Simulation summary

monoclinic Fe1 Si2 Ta2 [C2/m] by r²SCAN => elastic constant C$_{11}$ 380 GPa, elastic constant C$_{12}$ 172 GPa, elastic constant C$_{13}$ 103 GPa, elastic constant C$_{22}$ 317 GPa, elastic constant C$_{23}$ 131 GPa, elastic constant C$_{33}$ 409 GPa
TlCmS2 [R-3m] by r²SCAN+rVV10 => in-plane (ab) electron effective mass 0.80 m_0, m$_{e}$* along c 1.6 m_0
orthorhombic Ca1 Ga2 Ru1 [Pnma] by r²SCAN => ΔE$_{f}$ -0.49 eV per atom
monoclinic Ag7 Te5 [C2/m] by r²SCAN+rVV10 => distance between the nearest silver and tellurium atoms 2.75 angstrom
Ca2RhIrGe2 [Ibam] by r²SCAN => volume 20.2 Å^3/atom
Cs4AgBr3 [Cmmm] by r²SCAN+rVV10 => electron effective mass along [100] 0.49 m_0, m$_{e}$* along c 0.58 m_0, b-axis electron effective mass 1.9 m_0
rhombohedral Cd1 In4 P4 Se1 [R3m] by r²SCAN+SOC (remark: The undoped crystal's own electrons and holes change the coefficient by 10 μV/K or more up to 10¹⁸ per cm³ at 900 K, and the second set's often at heavier doping and lower temperature too. Those values hang on the gap, and on giving electrons and holes the same relaxation time. r2SCAN usually makes a gap too narrow. HSE06 gives these bands a gap of 1.24 eV) => relaxation-time-normalized electrical conductivity of the undoped crystal at 600 K 0.00064 ×10¹⁸ per Ω m s, relaxation-time-normalized electrical conductivity of the undoped crystal at 900 K 0.020 ×10¹⁸ per Ω m s
orthorhombic Mo3 Nb4 Re1 [Pmmm] by r²SCAN => electric field gradient V$_{zz}$ at Re 4.01 ×10²¹ V/m², asymmetry parameter η of the Re EFG tensor 0.21, unsigned quadrupole coupling constant (QCC) of Re 188 MHz, Re NQR frequency ν$_{NQR}$ (highest line) 56.0 MHz